Compound	Symmetry	Theory	Reflectance at 58.4 nm by TDDFT [%]	Reflectance at 30.4 nm by TDDFT [%]	Depth of absorption at 58.4 nm by TDDFT [nm]	Depth of absorption at 30.4 nm by TDDFT [nm]
WRuP	Pnma	r2SCAN	43.0	0.46	5.6	19.1